When Ca4Cu3IrN4 (Cmmm) is calculated with PBEsol, the total spin moment is 0.00 μB/formula unit. When HfMoO5 (Pnma) is calculated with r2SCAN+rVV10, the total spin moment is 0.00 μB/formula unit.